First-principles data

Compound	Space group	Method	Result
Ge3Si3N8	P-6	DFT (PBEsol)	unit cell volume (14 atoms) 159.1 Å³
C$_{14}$H$_{14}$CuN$_{2}$O$_{6}$	P$\bar{1}$	r2SCAN+rVV10	volume of the unit cell 724.5 Å³; number of formula units Z 2
ordered InAs$_{0.5}$Sb$_{0.5}$	I$\bar{4}$2d	DFT (PBEsol)	cell volume V (16 atoms) 500.1 Å³; volume per atom 31.26 Å³
K$_{2}$MnAuBr$_{6}$	I4/m	r2SCAN+U+rVV10	unit-cell volume 594.6 Å³; number of atoms in the cell 20